Simulation summary

Within r²SCAN + SOC, valence-band holes in sulvanite-type TaCu3Se4 is found to have a Seebeck coefficient S at T = 600 K and doping concentration 1e+18 cm⁻³ of 673 μV K⁻¹, a Seebeck coefficient S at T = 600 K and doping concentration 1e+19 cm⁻³ of 476 μV K⁻¹, a Seebeck coefficient S at T = 600 K and doping concentration 1e+20 cm⁻³ of 284 μV K⁻¹ and a Seebeck coefficient S at T = 600 K and doping concentration 1e+21 cm⁻³ of 125 μV K⁻¹.

Within HSE06 + SOC, electrons as charge carriers in orthorhombic SnGa4O7 in Pmn21 is found to have a Seebeck coefficient S at T = 600 K and doping concentration 1e+18 cm⁻³ of -548 μV K⁻¹, a Seebeck coefficient S at T = 600 K and doping concentration 1e+19 cm⁻³ of -352 μV K⁻¹, a Seebeck coefficient S at T = 600 K and doping concentration 1e+20 cm⁻³ of -167 μV K⁻¹ and a Seebeck coefficient S at T = 600 K and doping concentration 1e+21 cm⁻³ of -52 μV K⁻¹.

Electrons as charge carriers in monoclinic Ca2TeO5 in C2/c was studied in HSE06 + SOC, where its Seebeck coefficient S at T = 600 K and doping concentration 1e+18 cm⁻³ equals -504 μV K⁻¹, its Seebeck coefficient S at T = 600 K and doping concentration 1e+19 cm⁻³ equals -309 μV K⁻¹ and its Seebeck coefficient S at T = 600 K and doping concentration 1e+20 cm⁻³ equals -133 μV K⁻¹.

Within r²SCAN + SOC, electrons in C6H8AgN3O2 in P21 is found to have a Seebeck coefficient S at T = 600 K and doping concentration 1e+18 cm⁻³ of -715 μV K⁻¹, a Seebeck coefficient S at T = 600 K and doping concentration 1e+19 cm⁻³ of -517 μV K⁻¹, a Seebeck coefficient S at T = 600 K and doping concentration 1e+20 cm⁻³ of -318 μV K⁻¹ and a Seebeck coefficient S at T = 600 K and doping concentration 1e+21 cm⁻³ of -121 μV K⁻¹.

Valence-band holes in tetragonal In2CuAsTe2 in I-4m2 was studied in r²SCAN + SOC (remark: The undoped crystal's own electrons and holes change the coefficient by 10 μV/K or more up to 10¹⁹ per cm³ at 300 K, up to 10¹⁹ at 600 K and up to 10²⁰ at 900 K, and the second set's often at heavier doping and lower temperature too. Those values, of which some even have their sign reversed, hang on the gap, and on giving electrons and holes the same relaxation time. r2SCAN usually makes a gap too narrow. HSE06 gives these bands a gap of 0.44 eV), where its Seebeck coefficient S at T = 600 K and doping concentration 1e+19 cm⁻³ equals 155 μV K⁻¹, its Seebeck coefficient S at T = 600 K and doping concentration 1e+20 cm⁻³ equals 173 μV K⁻¹ and its Seebeck coefficient S at T = 600 K and doping concentration 1e+21 cm⁻³ equals 73 μV K⁻¹.

Electrons as charge carriers in orthorhombic AuKO2 in Pmmm was studied in HSE06 + SOC, where its Seebeck coefficient S at T = 600 K and doping concentration 1e+18 cm⁻³ equals -651 μV K⁻¹, its Seebeck coefficient S at T = 600 K and doping concentration 1e+19 cm⁻³ equals -454 μV K⁻¹, its Seebeck coefficient S at T = 600 K and doping concentration 1e+20 cm⁻³ equals -261 μV K⁻¹ and its Seebeck coefficient S at T = 600 K and doping concentration 1e+21 cm⁻³ equals -110 μV K⁻¹.

Electrons as charge carriers in stannite-type SnZnCu2S4 was studied in HSE06 + SOC, where its Seebeck coefficient S at T = 600 K and doping concentration 1e+18 cm⁻³ equals -369 μV K⁻¹, its Seebeck coefficient S at T = 600 K and doping concentration 1e+19 cm⁻³ equals -185 μV K⁻¹ and its Seebeck coefficient S at T = 600 K and doping concentration 1e+20 cm⁻³ equals -78 μV K⁻¹.

Electrons as charge carriers in monoclinic Ti4Ag2O9 in C2/m was studied in r²SCAN + SOC, where its Seebeck coefficient S at T = 600 K and doping concentration 1e+18 cm⁻³ equals -694 μV K⁻¹, its Seebeck coefficient S at T = 600 K and doping concentration 1e+19 cm⁻³ equals -496 μV K⁻¹, its Seebeck coefficient S at T = 600 K and doping concentration 1e+20 cm⁻³ equals -296 μV K⁻¹ and its Seebeck coefficient S at T = 600 K and doping concentration 1e+21 cm⁻³ equals -89 μV K⁻¹.